{"formula": "MgMnMo2O8", "sg": "P-1", "case": "2 + 2 superlattice", "xc": "HSE06 hybrid DFT", "remark": "not the ground state", "maximum atom-resolved spin moment [μ_B]": 4.494}
{"formula": "In2ScTe4Y", "sg": "P2/m", "xc": "HSE06 hybrid DFT", "theoretical energy gap including spin-orbit interaction [eV]": 0.00}
{"formula": "BiSe5Sn4", "sg": "I4", "xc": "r²SCAN+rVV10", "remark": "elastically unstable", "density [g cm⁻³]": 6.54}
{"formula": "cubic perovskite BaNbO3", "sg": "Pm-3m", "xc": "WC", "density of states within about 0.4 eV of the Fermi energy [states/eV per atom]": 0.285}
{"formula": "Ba2BiF8", "sg": "Imm2", "xc": "r2SCAN meta-GGA", "compression modulus [GPa]": 55}
{"formula": "indium replacing silicon at the interface between WSi2(110) and Si(111)", "case": "areal density 0.49 × 10¹⁴ cm⁻²", "xc": "r2SCAN meta-GGA", "remark": "an idealized interface; this method failed its lab check", "ΔSBH for electrons (doped − undoped) [eV]": 0.07}
{"formula": "AgBaCuZn", "sg": "R3m", "xc": "SevenNet-l3i5 (machine-learned potential)", "remark": "without LO-TO splitting", "highest Γ-point phonon frequency [1/cm]": 174}
{"formula": "HfN4Sc2Y", "sg": "P2/m", "xc": "r2SCAN meta-GGA", "D(EF) with spin-orbit interaction [per eV per atom]": 0.15, "atomization energy per atom with SOC [eV/atom]": 6.72}
{"formula": "Cu5Pd", "sg": "C2/m", "xc": "r2SCAN meta-GGA", "mean atomic volume [A^3/atom]": 12}
{"formula": "Al2CuPd", "sg": "P4/mmm", "xc": "rMS-RPBEl", "formation enthalpy [eV/atom]": -0.6}
{"formula": "Br6CsLiRe", "sg": "P-31c", "xc": "r²SCAN+rVV10 shifted to the HSE06 gap", "refractive index in the long-wavelength limit": 1.87, "optical permittivity ε_opt": 3.50, "index of refraction at 589 nm": 1.95, "birefringence Δn at long wavelengths": 0.019, "refractive-index anisotropy at 589 nm": 0.040, "V-number": 13}
{"formula": "NaH3N3C3O3Cl", "sg": "R3m", "case": "(0001) biaxial strain, ε∥ = -2.25%, ε⊥ = 0", "xc": "r2SCAN meta-GGA", "lowest optical phonon frequency at Γ (imaginary shown as negative) [1/cm]": 24.39, "average ε∞": 2.343, "long-wavelength index of refraction (isotropic average)": 1.531, "signed birefringence (nε − nω)": -0.238}